formula & space group & system & functional & remark & electronic heat capacity coefficient γ [mJ/(mol K²)] \\
\hline
VRe & P21/m & - & PBEsol+DMFT & - & 3.012 \\
GaNi$_2$Pd & P4/mmm & - & PBEsol+DMFT & - & 25.712 \\
TiNbPt2Si2 & P21/c & 2 + 2 superlattice & PBEsol+DMFT & - & 11.046 \\
Co$_2$Cu$_2$Mo$_3$Ni$_8$W & I4/mmm & - & PBEsol+DMFT & - & 109.81 \\
CuO$_3$Sr$_2$ & Immm & +2% axial strain in the [001] direction & PBEsol+DMFT & doubtful: the run may have ended in a false, metastable or unconverged electronic or spin state & 3.060 \\
Ni$_3$W & P6$_3$/mmc & keeping the WIr$_3$ lattice & PBEsol+DMFT & - & 9.508 \\
BCo$_6$Hf$_2$ & - & (111) thin film, ~9 Å thick, indexed on the ordered crystal's axes & PBEsol+DMFT & - & 34.020 \\
CN$_2$Nb$_2$Ti & I4/mmm & (110) surface, slab thickness = 4.3 Å & PBEsol+DMFT & - & 9.558 \\
CoSc$_5$ & C2/m & - & PBEsol+DMFT & - & 20.952 \\
Ge$_2$Ti & P6$_2$22 & - & PBEsol+DMFT & - & 3.639 \\
Ag$_6$TiY$_2$ & P6/mmm & - & PBEsol+DMFT & - & 24.453 \\
Al$_3$NiPdPtZr$_3$ & P$\bar{6}$ & - & PBEsol+DMFT & - & 6.534 \\